DFT results

compound & symmetry & functional & remark & result \\
\hline
SrLa$_2$Al$_2$O$_7$ & Cmmm & HSE & - & total magnetic moment per formula unit 0.00 μB \\
K$_2$Si$_3$S$_7$ & P1 & r²SCAN & - & total spin moment 0.00 μB per formula unit \\
CsSrI3 & Cmcm & r²SCAN & - & net magnetic moment per f.u. 0.00 Bohr magnetons \\
Na$_5$Sb$_2$ & R$\bar{3}$m & r²SCAN & - & total moment μ$_{tot}$ 0.76 μB per formula unit \\
Ni$_3$Pd$_5$Ag & Cmmm & r²SCAN & the magnetic order is undecided & net magnetic moment 3.8 μB/formula unit \\
ZrV$_2$O$_5$ & Cmcm & r²SCAN & - & total spin moment per formula unit 0.00 μB \\
YCo$_2$Zn & Pmma & GGA-PBEsol & another spin order may be lower & total spin moment per formula unit 2.08 μB \\
Ti$_3$Pt$_4$Sb$_4$ & R3m & r²SCAN & the magnetic order is undecided & net moment 0.85 μB/formula unit \\
InZr3N4 & R-3m & r²SCAN & - & total spin moment per formula unit 0.00 μB \\
FeO$_2$H & P2/c & r²SCAN+rVV10 & - & magnetic moment per formula unit 0.00 μB \\
Li7Mg3Si2 & P-3m1 & HSE & - & magnetic moment 0.00 μB/formula unit \\
Nb$_2$WRe$_5$N$_{12}$ & Amm2 & r²SCAN & - & total magnetic moment 0.00 μB per formula unit \\
FeIr$_3$ & P2/m & DFT-LDA & - & net magnetic moment per f.u. 0.00 Bohr magnetons \\
Na3UF8 & I4/mmm & r²SCAN+U & - & net moment 1.00 μB/formula unit \\
NiNb$_2$N$_3$ & P$\bar{6}$2m & r²SCAN & the magnetic order is undecided & total spin moment 0.64 μB/formula unit \\
MnCoPdNi & Pmm2 & GGA-PBEsol & another spin order may be lower & magnetic moment 6.20 μB per formula unit \\